Computed values

## LiIrTe2 (P-3m1), sheared by +2.25% between the [11-20] and [1-100] axes
r2SCAN results
lowest zone-center optical phonon frequency (negative if imaginary): 144.8 cm^-1

## MgGeO3 (R32)
LDA results
lowest zone-center optical phonon frequency (negative if imaginary): 218.4 cm^-1

## Ca2LaTaO6 (R-3), +1.6% biaxial strain in the (0001) plane, other dimensions held
r2SCAN results
lowest zone-center optical phonon frequency (negative if imaginary): 118.3 cm^-1
relative permittivity ε_r (electronic contribution, averaged over directions): 4.043
n_avg (long-wavelength limit, mean over directions): 2.011
extraordinary minus ordinary refractive index: -0.011

## Li3TaSSe3 (R3m)
r2SCAN results
lowest zone-center optical phonon frequency (negative if imaginary): 56.27 cm^-1
average κ_L at 300 K: 1.976 W/(m K)
lattice thermal conductivity perpendicular to the c axis at 300 K: 1.806 W/(m K)
lattice thermal conductivity κ_L along c at 300 K: 2.315 W/(m K)
average lattice thermal conductivity of the isotopically pure crystal at 300 K: 1.988 W/(m K)

## CuAl4 (R-3m)
PET-OMat-S (machine-learned potential) results
lowest zone-center optical phonon frequency (negative if imaginary): 79.76 cm^-1

## Hg8Se5Te3 (P3m1)
r2SCAN results
lowest zone-center optical phonon frequency (negative if imaginary): 11.64 cm^-1

## MgZn3Se4 (P-43m)
vdW-DF3-opt2 results
lowest zone-center optical phonon frequency (negative if imaginary): 63.83 cm^-1

## ZrHfRu2 (P4/mmm)
PBEsol results
lowest zone-center optical phonon frequency (negative if imaginary): 100.7 cm^-1
ρ_ph(300 K) in the ab plane: 6.398 μΩ cm
phonon-limited resistivity along the c axis at 300 K: 6.661 μΩ cm
electron-phonon coupling constant λ: 0.149
300 K electron mean free path: 36.20 nm